Calculated properties

La$_{2}$Pt$_{3}$AuSb$_{4}$ (#115) / r²SCAN / DOS at E$_{F}$ with SOC: 0.28 per eV per atom
chromium gallium carbide (#194) / MS2 / shear modulus (isotropic average): 93.2 GPa / polycrystalline Young's modulus E: 232 GPa / isotropic Poisson's ratio: 0.242 / C11: 266 GPa / C12: 108 GPa / C13: 78.0 GPa
Sc$_{4}$SbS$_{2}$ (#63) / r²SCAN / heat of formation: -1.58 eV per atom
Cu$_{4}$SiP (#166) / PET-OMat-S (machine-learned potential) / lowest Γ-point phonon frequency excluding acoustic modes (imaginary reported as negative): 78.06 cm-1
sinoite (disilicon dinitride oxide), $\mathrm{H_{i}}$–$\mathrm{P_{Si}}$ pair / r²SCAN (remark: P_Si–H_i(+2) is lower with its parts further apart) / pair binding energy for ($\mathrm{P_{Si}}$–$\mathrm{H_{i}}$)$^{2+}$ from $\mathrm{P_{Si}}^{+}$ + $\mathrm{H_{i}}^{+}$ (positive means attraction): -1.00 eV
I4/mmm Ba2ZnN2(110) on P42/mnm TiO2(110) / r2SCAN+rVV10 / work of separation: 0.841 J/m² / minimum interfacial distance: 2.85 Å / interface dipole: -2.21 eV
Mn2Al4Si5O18 (Cccm) / r2SCAN+U / m$_{e}$* along b: 0.56 m₀ / electron effective mass along [100]: 0.57 m₀ / effective mass of electrons along the crystallographic c axis: 0.57 m₀
HgAs$_{2}$S$_{4}$ (#12) / PBEsol / lowest Γ-point phonon frequency excluding acoustic modes (imaginary reported as negative): -34.09 cm-1
TlHg$_{3}$As$_{2}$Cl$_{3}$ (#57) / r2SCAN+rVV10 / m$_{h}$* (∥ b): 0.26 m₀ / hole eff. mass (c direction): 0.35 m₀ / hole mass along the a-axis: 1.3 m₀
Mg3Pd2CuIn3 (P-62m) / r²SCAN / 4d-projected local density of states at the Fermi level per eV per palladium atom: 0.16 / 3d-projected local density of states at the Fermi level per eV per copper atom: 0.077 / 5s-projected local density of states at the Fermi level per eV per indium atom: 0.091 / 5p-projected local density of states at the Fermi level per eV per indium atom: 0.49
InGaZnO$_{4}$ glass, $\mathrm{Nb_{Ga}}$, mean value for the sites sampled / HSE06 (remark: this method failed its lab check; a learned potential made the glass; only 1 of 6 sites gave a value) / (+/2+) thermodynamic transition level above the valence band edge: 2.84 eV / (+/2+) thermodynamic transition level below the conduction band edge: -0.14 eV
YSc7 (Fm-3m) / r²SCAN / Θ$_{CW}$: 138 K
LaCu4Au8 (I4/mmm) / r²SCAN / R(450 nm): 50 % / R(550 nm): 59 % / R(633 nm): 68 % / R(650 nm): 70 %
Pb4Bi2Te2Se5 (R-3m) / r2SCAN+rVV10 / electric field gradient asymmetry η at the bismuth nucleus: 0.00 / principal EFG component V$_{zz}$ at the Te site: -3.57 ×10²¹ V/m² / electric field gradient asymmetry η at the tellurium nucleus: 0.00
TiCuB (#63) / optB88-vdW / mean density of states in a window of roughly ±0.2 eV centred on E$_{F}$: 0.366 states/eV per atom
Ba$_{2}$Ni(BO$_{3}$)$_{2}$ (#12) / r2SCAN+U / net magnetic moment μ: 0.00 μB/atom
zinc(II) nitrate (#148) / r2SCAN with spin–orbit coupling / valence-band spin-splitting energy: 0.00 meV / spin-splitting coefficient α$_{VB}$: 0.00 eV Å / conduction-band spin splitting: 0.00 meV / linear spin-splitting coefficient of the conduction band: 0.00 eV Å
In2MoO6 (P42/mnm), O vacancy, site 4f at 0.28 0.28 0 / r2SCAN with HSE06 band edges (remark: further charges may be stable) / zero-phonon line for hole capture in charge state +1: 2.00 eV / Franck–Condon relaxation energy on hole trapping by the +1 charge state: 0.66 eV / ⟨ħω⟩ (h⁺ capture, initial q = +1): 79 meV / S (Huang–Rhys, lower bound) for h⁺ capture at q = +1: 8.3 / classical NMP hole-capture barrier (initial charge state +1): 0.69 eV / PL peak position for radiative hole capture by the +1 charge state: 1.35 eV
Li$_{3}$AuCl$_{4}$ (#160) / DD-r2SCANH / computed electronic band gap: 4.53 eV
Mn$_{3}$FeCo$_{4}$ (#123) / r²SCAN (remark: without LO-TO splitting) / highest phonon wavenumber at q = 0 (without LO–TO splitting): 314 cm-1
CrNi$_{5}$(10$\bar{1}$0) (#189), t$_{film}$ = 7.4 Å / PBEsol / net magnetic moment μ: 0.24 μB/atom
ilmenite-type LN (#148), $\mathrm{Li_{i}}$ / r2SCAN with HSE06 band edges (remark: further charges may be stable) / zero-phonon line for hole capture in charge state 0: 4.59 eV / Franck–Condon relaxation energy on hole trapping by the 0 charge state: 1.08 eV / PL peak position for radiative hole capture by the 0 charge state: 3.51 eV / PL FWHM (300 K, hole capture, initial charge 0): 0.67 eV
ZnCdSn$_{2}$P$_{2}$As$_{2}$ (#5) / HSE06 / heat of formation: -0.22 eV per atom
Pd3Cd (Pm-3m), on the lattice of Pd3In / PBEsol / compression modulus: 159 GPa
TeSeO6 (R-3), -1.2% uniaxial strain along [0001] / rev-vdW-DF2 / E$_{strained}$ − E$_{unstrained}$: 0.930 meV per atom / uniaxial stress σ (positive in tension): -2.204 GPa
HfPd$_{14}$In (#123) / r²SCAN / shortest Hf–Pd bond length: 2.77 Å / d$_{NN}$(Pd–Pd): 2.78 Å / shortest Pd–In bond length: 2.80 Å
RbLuTe4 (P4/nbm) / r2SCAN+rVV10 / average QTAIM charge of Rb: 0.79 e / average QTAIM charge of Lu: 1.78 e / average QTAIM charge of Te: -0.64 e
CuCd$_{2}$InS$_{4}$ (#121) / r²SCAN (remark: without LO-TO splitting) / highest phonon wavenumber at q = 0 (without LO–TO splitting): 306 cm-1
Yb$_{2}$SI$_{2}$ (#166) / r2SCAN+rVV10 / volume: 30.6 A^3/atom
Pd(SO4)2 (C2/m) / r2SCAN+rVV10 / pressure derivative of the band gap: 7.5 meV/GPa / computed slope of E$_{g}$ versus the natural logarithm of volume: -0.12 eV / computed dE_g^dir/d ln V: 0.56 eV / hydrostatic bulk modulus: 16.5 GPa
C$_{13}$H$_{15}$FN$_{2}$O$_{3}$ (#2) / r2SCAN+rVV10 / average electron effective mass: 26.00 m₀
Sc$_{2}$Zr$_{2}$O$_{7}$ (#12) / r²SCAN / electronic part of the relative permittivity (ε$_{el}$): 3.86 / refractive index: 1.96 / birefringence: 0.055 / below-gap reflectance: 0.106 / electronic polarizability: 18.8 Å³ per formula unit / largest ω$_{LO}$ among the polar modes: 988 cm-1